BaLa3Sb3S (#187); PBE; cell volume V: 320.7 Å³; number of formula units Z: 1; volume per atom: 40.09 Å³
CsCl-type CdAg; AM05; unit cell volume (Z = 1): 36.34 Å³
fcc Co; CHGNet 0.3.0 (machine-learned potential); unit cell volume (4 atoms): 43.04 Å³
NaTlCdSe2 (#12); PBEsol; cell volume: 551.6 Å³; number of formula units Z: 4
CoNi2Pd (#10); LDA; conventional cell volume: 44.74 Å³; number of atoms in the cell: 4
In3GaAl2P6 (#21); MS0; unit cell volume (Z = 2): 553.6 Å³; volume per atom: 23.07 Å³
Hf2TaNbCr8 (#115); r²SCAN; unit cell volume: 169.7 Å³; number of formula units Z: 1
EuLiTeF (#129); r²SCAN; volume of the conventional unit cell (Z = 2): 173.3 Å³
Tl2CdGeSe4 (#121); PBEsol; cell volume V: 420.4 Å³; number of formula units Z: 2; volume per atom: 26.28 Å³
Ti2V2C3 (R3m); GFN1-xTB (tight binding); unit cell volume (hexagonal axes, 21 atoms): 209.9 Å³
La4RuGaTe2 (#166); r²SCAN; volume of the unit cell (hexagonal axes): 758.9 Å³; number of atoms in the cell: 24
Ca3Hf2Se7 (#139); PBEsol; unit-cell volume: 637.4 Å³; number of formula units Z: 2
La2PtO5 (#12); r²SCAN+rVV10; unit cell volume: 489.6 Å³; number of formula units Z: 4; volume per atom: 15.30 Å³
Ir6Rh6TiAl3 (#42); r²SCAN; unit cell volume: 891.3 Å³; number of atoms in the cell: 64; volume per atom: 13.93 Å³
MgCd3SSe3 (#156); SevenNet-0 (machine-learned potential); unit cell volume: 226.3 Å³; number of atoms in the cell: 8; volume per atom: 28.28 Å³
Pb3SnSe4 (#166); GFN1-xTB (tight binding); cell volume V (hexagonal axes): 600.0 Å³; number of atoms in the cell: 24
La2ZnTiO6 (#148); MS-B86bl; unit cell volume (hexagonal axes, Z = 3): 377.1 Å³
Co2In2O7 (#141); r²SCAN+U; volume of the unit cell: 446.2 Å³; number of atoms in the cell: 44
BaTaRhO6 (#149); MACE-MPA-0 (machine-learned potential); unit cell volume: 143.8 Å³; number of atoms in the cell: 9; volume per atom: 15.98 Å³
CsRbCdF4 (#107); r²SCAN; cell volume V (Z = 2): 283.4 Å³
tolbachite (CuCl2) (C2/m); PBE+D4; cell volume: 129.6 Å³; number of atoms in the cell: 6
delta-AuSn (P63/mmc); LDA; unit-cell volume: 87.61 Å³; number of atoms in the cell: 4
SnSi5 (#38); PBE; unit cell volume (24 atoms): 543.2 Å³
In3GaSe4 (#156); PET-OMAD-S+D3(BJ) (machine-learned potential); volume of the conventional unit cell (16 atoms): 418.2 Å³